Calculated properties

## Si2Sn (space group I-4m2, #119)
PBEsol results
remark: doubtful
lattice thermal conductivity along the c axis at 300 K: 17.51 W/(m K)

## BiRbS2 (space group R-3m, #166)
PBEsol results
remark: doubtful
lattice thermal conductivity along the c axis at 300 K: 1.416 W/(m K)